Calculations on Li3As [P63/mmc] with r²SCAN+rVV10 yield an energy required to release solid arsenic of 3.26 eV per As atom.